Computed values

CaHfNi2Sb2 in #160 by r²SCAN → net magnetic moment 0.00 μB/formula unit